Calculated properties

Crystal; Symmetry; Case; Functional; Result
TiV2O4; Fd-3m; gap: HSE06, wavelength: 589, thickness: 30; r2SCAN+U; calculated Kane energy EP of the lowest direct interband transition 0.01 eV
Al2VO5; Cmcm; -; r2SCAN+U; "calculated Kane energy EP of the lowest direct interband transition 0.00 eV; calculated absorption onset relative to the band gap 0.77 eV; Δn at 589 nm 0.151; refractive index at 589 nm 2.15"